[DFT (PBEsol)] WGaP in C2 (remark: doubtful: it relaxed to a cell whose proportions differ from the given one's by over 8%): conventional cell volume = 250.3 Å³, number of formula units Z = 6
[GAM] Mo3N2 in R-3c: unit-cell volume (hexagonal axes) = 342.5 Å³, number of formula units Z = 6
[LAK] Ag2GaAsSe4 in I-4: unit cell volume = 449.1 Å³, number of formula units Z = 2
[HSE06 hybrid DFT] BaSrCa4P2As2 in I4mm: volume of the unit cell (20 atoms) = 708.5 Å³, volume per atom = 35.42 Å³
[r2SCAN+D3(BJ)] Mg2CdI6 in C2/m: unit cell volume = 631.2 Å³, number of formula units Z = 2
[r2SCAN meta-GGA] FeZn in P4/mmm: unit-cell volume (2 atoms) = 25.04 Å³, volume per atom = 12.52 Å³
[SevenNet-l3i5 (machine-learned potential)] Co in Fm-3m: cell volume V (4 atoms) = 43.76 Å³, volume per atom = 10.94 Å³
[DFT (PBEsol)] Cr4Zn2CAs in P-3m1: conventional cell volume (8 atoms) = 95.12 Å³